[r²SCAN with HSE06 band edges] normal spinel magnesium orthotitanate in Fd-3m, No. 227, substitutional nitrogen on the oxygen site (N_O): number of unpaired electrons in the +1 charge state = 2, number of unpaired electrons in the 0 charge state = 1, number of unpaired electrons in the -1 charge state = 0.00
[DFT-r2SCAN] Ba2Sn in Pnma, No. 62, (001) slab, Ba termination above Sn, from the bulk band edges: E_vac − E_VBM = 2.12 eV
[DFT-r2SCAN] MoAl5 in R-3c, No. 167, substitutional bismuth on the molybdenum site (Bi_Mo), substitution level 1/8: energy of substitution = 5.55 eV
[r²SCAN+rVV10] RbGd2CuTe4 in Cmcm: convex hull distance ΔE_hull = 0.0 meV atom⁻¹, E_coh per atom = 4.29 eV/atom, calculated density = 6.28 g cm⁻³, E_form (SOC) = -1.342 eV/atom